DFT results

[r2SCAN+rVV10 with HSE06 band edges] KTbS2 in #166, substitutional phosphorus on the sulfur site (P_S) (remark: further charges may be stable; 4f levels left out): (+3/+2) defect level above the top of the valence band = 0.52 eV, (+3/+2) defect level below the bottom of the conduction band = 2.67 eV, (0/-1) defect level above the top of the valence band = 1.49 eV, (0/-1) defect level below the bottom of the conduction band = 1.70 eV
[r2SCAN+rVV10 with HSE06 band edges] LiF(100) [Fm-3m] on a Mg2NF(001) [I4_1/amd] substrate: VBO (film relative to the substrate) = -4.81 eV, CBO (film relative to the substrate) = 3.37 eV
[DFT (r2SCAN)] Heusler Fe2MnSi, (111) surface plane, Mn termination above Fe: workfunction = 3.42 eV
[r2SCANh] orthorhombic ZnSnN2 in Pna21: net magnetization = 0.00 μ_B/atom
[r2SCAN+rVV10] C7H5Cl2FN2O3 in P-1: slope of E_g versus pressure = -50.8 meV/GPa, computed volumetric deformation potential of the energy gap = 0.74 eV, computed a_V (lowest direct gap) = 1.09 eV, K = 14.6 GPa
[r2SCAN+U] T′-phase Pr2CuO4 (remark: 4f moments left out): net magnetization = 0.00 μ_B/atom
[DFT (r2SCAN)] VMnGe in #189: net magnetization = 0.00 μ_B/atom
[r2SCAN+rVV10] LiB3O5(100) [Pna2_1] on top of Na2S5(011) [Pnma]: ideal work of separation (W_sep) = 0.46 J m⁻², shortest interatomic distance across the interface = 2.30 angstrom, potential step due to the interface dipole = -0.49 eV
[PET-OMAD-S+D3(BJ) (machine-learned potential)] InAl5Te3Se3 in Cm: volume = 26.3 Å³ per atom
[DFT (r2SCAN)] BaPd3Ge in #74: B_0 = 86 GPa
[PET-OMat-S (machine-learned potential)] Li3TaSe4 in #215: lowest zone-centre optic mode frequency (negative when imaginary) = 53.57 cm-1
[r2SCAN-L] Nb5Cr in #65: computed bandgap = 0.00 eV
[DFT (r2SCAN)] InGaP2 in #160: mass density = 4.453 g/cc, mean distance to the closest neighbouring atom = 2.423 angstrom, unit cell dimension a = 4.014 angstrom, c = 39.52 angstrom, average distance from the P site to its 4 nearest neighbors = 2.464 angstrom
[DFT (r2SCAN)] Li2AuCd2 in C2/m: principal component of the electric field gradient at the lithium site = -0.06 ×10²¹ V/m², unsigned quadrupole coupling constant (QCC) of Li = 0.058 MHz, highest NQR transition frequency for Li = 0.029 MHz, principal component of the electric field gradient at the cadmium site = 1.57 ×10²¹ V/m², Cd-site field-gradient asymmetry parameter = 0.05
[GW (G₀W₀@r2SCAN)] Cd6S2SeTe3 in #8, (001) biaxial strain, ε = -2%: computed bandgap = 1.23 eV
[r2SCAN with HSE06 band edges] BaSr2F6 in #139, barium-site vacancy (V_Ba) (remark: further charges may be stable): (-1/-2) defect level above the top of the valence band = 3.19 eV, (-1/-2) defect level below the bottom of the conduction band = 5.47 eV